First-principles data

P42/nmc ZrO2(101)/Fm-3m Pd(111) stack by r2SCAN+rVV10 (remark: it rests on a soft mode; an idealized interface; this method failed its lab check) → static (relaxed-ion) inverse interfacial capacitance 0.7 m²/F, relaxed-ion equivalent oxide thickness change ΔEOT 0.2 Å
tetragonal KNa2CrO4 (100) (No. 121), 8.6 Å film by HSE06 hybrid DFT (remark: doubtful: it includes the strain energy of another functional's geometry) → surface energy per unit area 0.5 J m-2